DFT results

Q: What does r2SCAN meta-GGA give for AgAsSe2 (space group P4mm, #99)?
A: The spectral reflectance R(λ) at 450 nm is 52 %, the spectral reflectance R(λ) at 550 nm is 58 %, the spectral reflectance R(λ) at 633 nm is 61 % and the spectral reflectance R(λ) at 650 nm is 61 %.

Task: estimate the r2SCAN meta-GGA result for ZrCoAl5 (space group P4/mmm).
Answer: spectral reflectance R(λ) at 450 nm 48 %, spectral reflectance R(λ) at 550 nm 45 %, spectral reflectance R(λ) at 633 nm 48 % and spectral reflectance R(λ) at 650 nm 49 %

Q: What does r2SCAN meta-GGA give for CsHg2 (space group Imma, #74)?
A: The spectral reflectance R(λ) at 450 nm is 34 %, the spectral reflectance R(λ) at 550 nm is 21 %, the spectral reflectance R(λ) at 633 nm is 18 % and the spectral reflectance R(λ) at 650 nm is 18 %.

Q: What does r2SCAN meta-GGA give for BaPtZn2 (space group Cmcm)?
A: The spectral reflectance R(λ) at 450 nm is 43 %, the spectral reflectance R(λ) at 550 nm is 56 %, the spectral reflectance R(λ) at 633 nm is 61 % and the spectral reflectance R(λ) at 650 nm is 60 %.

Q: What does r2SCAN meta-GGA give for TaNiSi (space group Pnma)?
A: The spectral reflectance R(λ) at 450 nm is 47 %, the spectral reflectance R(λ) at 550 nm is 48 %, the spectral reflectance R(λ) at 633 nm is 50 % and the spectral reflectance R(λ) at 650 nm is 50 %.

Task: estimate the r2SCAN+U result for BaU4O10 (space group I4/mmm).
Answer: spectral reflectance R(λ) at 450 nm 19 %, spectral reflectance R(λ) at 550 nm 16 %, spectral reflectance R(λ) at 633 nm 15 % and spectral reflectance R(λ) at 650 nm 14 %

Q: What does r2SCAN+rVV10 give for Mg2In5Bi4 (space group P2/m, #10)?
A: The spectral reflectance R(λ) at 450 nm is 75 %, the spectral reflectance R(λ) at 550 nm is 75 %, the spectral reflectance R(λ) at 633 nm is 74 % and the spectral reflectance R(λ) at 650 nm is 74 %.

Task: estimate the r2SCAN+rVV10 result for Ba4AsSBr2 (space group P2/m, #10).
Answer: spectral reflectance R(λ) at 450 nm 15 %, spectral reflectance R(λ) at 550 nm 16 %, spectral reflectance R(λ) at 633 nm 12 % and spectral reflectance R(λ) at 650 nm 11 %

Task: estimate the r2SCAN meta-GGA result for Ag5Ga7 (space group C2/m, #12).
Answer: spectral reflectance R(λ) at 450 nm 77 %, spectral reflectance R(λ) at 550 nm 76 %, spectral reflectance R(λ) at 633 nm 77 % and spectral reflectance R(λ) at 650 nm 78 %

Q: What does r2SCAN meta-GGA give for LaPdCu2 (space group Cmcm, #63)?
A: The spectral reflectance R(λ) at 450 nm is 51 %, the spectral reflectance R(λ) at 550 nm is 51 %, the spectral reflectance R(λ) at 633 nm is 55 % and the spectral reflectance R(λ) at 650 nm is 56 %.

Task: estimate the r2SCAN meta-GGA result for Sr4SnSi3 (space group Pmm2, #25).
Answer: spectral reflectance R(λ) at 450 nm 40 %, spectral reflectance R(λ) at 550 nm 43 %, spectral reflectance R(λ) at 633 nm 36 % and spectral reflectance R(λ) at 650 nm 35 %

Q: What does r2SCAN meta-GGA give for Ni5CuGa4 (space group P4/mmm, #123)?
A: The spectral reflectance R(λ) at 450 nm is 42 %, the spectral reflectance R(λ) at 550 nm is 48 %, the spectral reflectance R(λ) at 633 nm is 55 % and the spectral reflectance R(λ) at 650 nm is 57 %.

Q: What does r2SCAN meta-GGA give for Zr2Au3Zn3 (space group R3m)?
A: The spectral reflectance R(λ) at 450 nm is 48 %, the spectral reflectance R(λ) at 550 nm is 48 %, the spectral reflectance R(λ) at 633 nm is 49 % and the spectral reflectance R(λ) at 650 nm is 50 %.

Q: What does r2SCAN meta-GGA give for BaNi2Cu3 (space group Cmcm, #63)?
A: The spectral reflectance R(λ) at 450 nm is 50 %, the spectral reflectance R(λ) at 550 nm is 55 %, the spectral reflectance R(λ) at 633 nm is 57 % and the spectral reflectance R(λ) at 650 nm is 57 %.

Task: estimate the r2SCAN meta-GGA result for Ba2Ir3PdSb4 (space group P-4m2, #115).
Answer: spectral reflectance R(λ) at 450 nm 36 %, spectral reflectance R(λ) at 550 nm 40 %, spectral reflectance R(λ) at 633 nm 45 % and spectral reflectance R(λ) at 650 nm 48 %

Task: estimate the r2SCAN meta-GGA result for Ti4PSe5 (space group C2/m, #12).
Answer: spectral reflectance R(λ) at 450 nm 31 %, spectral reflectance R(λ) at 550 nm 40 %, spectral reflectance R(λ) at 633 nm 43 % and spectral reflectance R(λ) at 650 nm 43 %

Q: What does r2SCAN+rVV10 give for La2AlSe (space group Cmcm)?
A: The spectral reflectance R(λ) at 450 nm is 38 %, the spectral reflectance R(λ) at 550 nm is 40 %, the spectral reflectance R(λ) at 633 nm is 44 % and the spectral reflectance R(λ) at 650 nm is 45 %.

Q: What does r2SCAN meta-GGA give for SrOs2P2 (space group I4/mmm)?
A: The spectral reflectance R(λ) at 450 nm is 38 %, the spectral reflectance R(λ) at 550 nm is 32 %, the spectral reflectance R(λ) at 633 nm is 42 % and the spectral reflectance R(λ) at 650 nm is 44 %.

Task: estimate the r2SCAN meta-GGA result for Ti2Rh5Ir (space group Pbam, #55).
Answer: spectral reflectance R(λ) at 450 nm 71 %, spectral reflectance R(λ) at 550 nm 65 %, spectral reflectance R(λ) at 633 nm 65 % and spectral reflectance R(λ) at 650 nm 65 %

Task: estimate the r2SCAN meta-GGA result for Mo2Ni6Rh (space group C2/m).
Answer: spectral reflectance R(λ) at 450 nm 69 %, spectral reflectance R(λ) at 550 nm 69 %, spectral reflectance R(λ) at 633 nm 68 % and spectral reflectance R(λ) at 650 nm 68 %

Q: What does r2SCAN meta-GGA give for Nb6PtSn (space group Pm-3, #200)?
A: The spectral reflectance R(λ) at 450 nm is 61 %, the spectral reflectance R(λ) at 550 nm is 64 %, the spectral reflectance R(λ) at 633 nm is 66 % and the spectral reflectance R(λ) at 650 nm is 66 %.

Task: estimate the r2SCAN meta-GGA result for Y3PtAl3Ge2 (space group P-62m, #189).
Answer: spectral reflectance R(λ) at 450 nm 52 %, spectral reflectance R(λ) at 550 nm 50 %, spectral reflectance R(λ) at 633 nm 51 % and spectral reflectance R(λ) at 650 nm 51 %

Q: What does r2SCAN meta-GGA give for ScMg2In (space group Amm2)?
A: The spectral reflectance R(λ) at 450 nm is 53 %, the spectral reflectance R(λ) at 550 nm is 58 %, the spectral reflectance R(λ) at 633 nm is 63 % and the spectral reflectance R(λ) at 650 nm is 63 %.

Q: What does r2SCAN meta-GGA give for Ca3Mg (space group P6_3/mmc, #194)?
A: The spectral reflectance R(λ) at 450 nm is 55 %, the spectral reflectance R(λ) at 550 nm is 67 %, the spectral reflectance R(λ) at 633 nm is 76 % and the spectral reflectance R(λ) at 650 nm is 79 %.